Crystal, Symmetry, Method, Result
Co2O3, I-4m2, r2SCAN+U+rVV10, volume of the conventional unit cell (Z = 2) 115.3 Å³
Si3P4, I-43d, DFT (PBE), volume of the conventional unit cell 527.6 Å³; number of formula units Z 4
MgZnCd3Te5, P1, DFT (r2SCAN), volume of the unit cell (10 atoms) 335.1 Å³; volume per atom 33.51 Å³
Zr6PdPb2, P-62m, DFT (r2SCAN), volume of the unit cell (9 atoms) 203.7 Å³
Hf2PtSe6, R-3, HSE06+D3(BJ), unit cell volume (hexagonal axes) 611.6 Å³; number of formula units Z 3
Mg3Hg4Se2Te5, R3m, DFT (r2SCAN), cell volume (hexagonal axes) 1369 Å³; number of formula units Z 3; volume per atom 32.59 Å³
FeNi2Te4, C2/m, DFT (r2SCAN), unit-cell volume 279.2 Å³; number of formula units Z 2
Mg3Zn2STe4, Cm, DFT (r2SCAN), conventional cell volume 585.2 Å³; number of formula units Z 2
Y4Ir2Au, R-3m, DFT (r2SCAN), unit-cell volume (hexagonal axes) 488.7 Å³; number of formula units Z 3
Hf3Rh4Ni, P4/mmm, PET-OMat-S (machine-learned potential), cell volume 129.4 Å³; number of formula units Z 1; volume per atom 16.18 Å³
PrGaSe2, Pm, PET-OMat-S (machine-learned potential), unit cell volume (Z = 1) 98.50 Å³; volume per atom 24.62 Å³
CaLaPd2As2, P-3m1, SevenNet-l3i5 (machine-learned potential), volume of the conventional unit cell (Z = 1) 132.2 Å³
BaSb2, C2/m, DFT (PBEsol), unit cell volume (Z = 2) 212.9 Å³; volume per atom 35.48 Å³
LuIn2GaN4, P3m1, LAK, volume of the conventional unit cell 123.1 Å³; number of atoms in the cell 8
La6ZnPbC2, P4/mmm, PBE+D3, unit cell volume (Z = 1) 280.8 Å³
Li7Ga, P-1, DFT (PBEsol), unit cell volume (8 atoms) 139.1 Å³